Calculated properties

Crystal  Space group  Method  Result
Au₂InGaS₄  P222₁, orthorhombic  DFT-PBEsol  cell volume 354.1 Å³; number of formula units Z 2
Sc₅Al₃  I4/mcm, tetragonal  PET-OMat-S (machine-learned potential)  cell volume (Z = 4) 683.0 Å³
SrMg2P2  P-3m1  hybrid DFT (HSE06)  cell volume 115.5 Å³; number of formula units Z 1
langasite-type Ca₃Al₃Si₂TaO₁₄  -  DFT-PBEsol  cell volume 272.2 Å³; number of formula units Z 1
SnO₂  P3̄m1, trigonal  rev-vdW-DF2  cell volume (Z = 1) 40.58 Å³
Ca₂Zr₂Se₃Te₃  Amm2, orthorhombic  rev-vdW-DF2  cell volume 617.9 Å³; number of atoms in the cell 20
TiN2O6  P21  r2SCAN+U+rVV10  cell volume (Z = 2) 215.3 Å³; volume per atom 11.96 Å³
Fe₂Hg₃Se₂  I4/mmm, tetragonal  DFT (r2SCAN)  cell volume 364.3 Å³; number of formula units Z 2